Mn2GaB6 (space group R-3m) by PET-OMat-S (machine-learned potential) → mean atomic volume 8.4 Å³/atom
Ce3HfO8 (space group Pm-3m) by DFT-HSE06 → computed smallest direct band-gap energy E_g,dir 3.57 eV